First-principles data

Within r2SCAN, hexagonal Zr₅Sn₄ in P6₃/mcm, No. 193 is found to have a small-sphere absorption in water over the 400–700 nm range of 13 μm²/μm³ and a small-sphere absorption in water over the 700–1350 nm range of 5.1 μm²/μm³.

Within r2SCAN, tetragonal K₃IrO₄ in I4/mmm, No. 139 is found to have a me* (∥ ab) of 1.2 m_0 and an electron effective mass along c of 3.5 m_0.